r²SCAN+rVV10 run on TlDyP2Se6 (space group P2_1) finished: 46 component of the elastic stiffness tensor in Voigt notation = 1.5 GPa
r2SCAN run on MnScInS3 (space group Cmcm) finished: 44 component of the elastic stiffness tensor in Voigt notation = 8.5 GPa, 55 component of the elastic stiffness tensor in Voigt notation = 33.4 GPa, 66 component of the elastic stiffness tensor in Voigt notation = 17.4 GPa
r2SCAN run on ordered Cu2In0.5Al0.5 (space group F-43m) finished: 11 component of the elastic stiffness tensor in Voigt notation = 203 GPa, 12 component of the elastic stiffness tensor in Voigt notation = 96.5 GPa, 44 component of the elastic stiffness tensor in Voigt notation = 69.3 GPa
r2SCAN run on Mg3WPt12 (space group P4/mmm) finished: 11 component of the elastic stiffness tensor in Voigt notation = 313 GPa, 12 component of the elastic stiffness tensor in Voigt notation = 178 GPa, 13 component of the elastic stiffness tensor in Voigt notation = 178 GPa, 33 component of the elastic stiffness tensor in Voigt notation = 307 GPa, 44 component of the elastic stiffness tensor in Voigt notation = 116 GPa, 66 component of the elastic stiffness tensor in Voigt notation = 119 GPa